Calculated properties

1. orthorhombic SnTe2 (tin ditelluride) (Pnnm): PBEsol unit cell volume 200.3 Å³, number of formula units Z 2
2. orthorhombic Zr-In compound Zr5In (Cmmm): r2SCAN unit cell volume (12 atoms) 273.2 Å³
3. orthorhombic Na2SrCdSb2 (sodium strontium cadmium antimonide) (Pmc21): SevenNet-l3i5 (machine-learned potential) unit-cell volume 360.8 Å³, number of formula units Z 2, volume per atom 30.07 Å³
4. rhombohedral bismuth: rVV10 volume of the unit cell (hexagonal axes, 6 atoms) 224.3 Å³, volume per atom 37.38 Å³
5. trigonal Pt2TeS3 (P-3m1): rVV10 unit cell volume 258.7 Å³, number of formula units Z 2
6. orthorhombic BaNiO2 (barium nickel oxide) (Cmcm): HSE06 unit cell volume 251.7 Å³, number of atoms in the cell 16
7. alpha-molybdenum disilicide: PET-MAD-S 1.6 (machine-learned potential) unit cell volume 79.72 Å³, number of atoms in the cell 6, volume per atom 13.29 Å³
8. YScNb2O8 (P2): PBEsol volume of the conventional unit cell 138.8 Å³, number of formula units Z 1
9. orthorhombic PdBr2F (Immm): HSE06+D3 volume of the conventional unit cell 169.6 Å³, number of atoms in the cell 8
10. rhombohedral NaZr2Te3 (sodium zirconium telluride) (R3m): r2SCAN unit cell volume (hexagonal axes) 476.6 Å³, number of formula units Z 3
11. monoclinic Mg2Sc2MoWO8 (C2/m): r2SCAN+D3(BJ) (remark: not the ground state; doubtful: the cells may be in different spin or electronic states, so their differences needn't come from the stated change) cell volume 322.8 Å³, number of formula units Z 2
12. orthorhombic SnSiO4 (Cmmm): r2SCAN volume of the conventional unit cell 118.2 Å³, number of formula units Z 2
13. monoclinic WSeTe (Pm): HSE06+D3(BJ) cell volume (Z = 2) 128.3 Å³
14. monoclinic AgZnInTe3 (silver zinc indium telluride) (Cm): r2SCAN volume of the unit cell 385.7 Å³, number of atoms in the cell 12
15. tetragonal Fe-Co-Ga compound FeCo4Ga3 (P4/mmm): r2SCAN unit cell volume 92.67 Å³, number of atoms in the cell 8
16. ZnCdHgAsI3 (Pm): BEEF-vdW unit cell volume (Z = 1) 276.7 Å³
17. monoclinic LiLa2NbO6 (lithium lanthanum niobium oxide) (P21/c): PBEsol unit cell volume (20 atoms) 253.2 Å³
18. orthorhombic V2TiMoO8 (vanadium titanium molybdenum oxide) (Immm): PBEsol cell volume 244.7 Å³, number of atoms in the cell 24
19. MoWS2Se2 (P3m1): PBE+D3(BJ) unit cell volume (6 atoms) 111.2 Å³
20. tetragonal ZrSi5N8 (I-4): GFN1-xTB (tight binding) unit-cell volume 308.7 Å³, number of formula units Z 2, volume per atom 11.02 Å³
21. monoclinic Rb3TaNb2O9 (rubidium tantalum niobium oxide) (Cm): PBEsol unit cell volume 399.0 Å³, number of formula units Z 2
22. alpha-HGaO2 (Pnma): PBE unit cell volume 136.7 Å³, number of formula units Z 4, volume per atom 8.546 Å³
23. Ti2Mo3CrC6 (P3m1): r2SCAN unit-cell volume 118.0 Å³, number of formula units Z 1, volume per atom 9.830 Å³
24. BaSrLaTaO6 (Cm): r2SCAN unit cell volume 313.9 Å³, number of formula units Z 2
25. TiNb4MoAlSn (Pmm2): r2SCAN cell volume V (8 atoms) 139.8 Å³
26. B2 CoAl (Pm-3m): MACE-MPA-0 (a learned potential that was trained on PBE), at its own relaxed structure and not DFT's volume of the unit cell 23.14 Å³, number of atoms in the cell 2
27. rhombohedral InGaCdO4 (indium gallium cadmium oxide) (R3m): PET-OMat-S+D3(BJ) (machine-learned potential) cell volume (hexagonal axes) 274.4 Å³, number of formula units Z 3
28. orthorhombic SiSn (Pmna): HISS conventional cell volume 209.1 Å³, number of atoms in the cell 8, volume per atom 26.14 Å³
29. epsilon-thulium(III) sulfide: PBE cell volume V (hexagonal axes) 734.1 Å³, number of atoms in the cell 30
30. tetragonal Mg-Ta-Ir compound MgTaIr2 (P4/mmm): vdW-DF cell volume (Z = 1) 65.81 Å³, volume per atom 16.45 Å³
31. tetragonal Mn-Fe-Pt-Ni compound MnFePtNi9 (P4mm): MACE-MPA-0 (machine-learned potential) unit cell volume 139.4 Å³, number of atoms in the cell 12
32. rhombohedral Sr3NiZn2Sb4 (strontium nickel zinc antimonide) (R-3m): r2SCAN cell volume (hexagonal axes) 827.4 Å³, number of formula units Z 3